First-principles data

K2Rh2USe6 in C2/m / r2SCAN+rVV10 / energy above hull (E_hull) 42 meV per atom / cohesive energy Ec 4.32 eV/atom / theoretical density 5.83 g/cm^3 / formation energy with SOC -1.071 eV/atom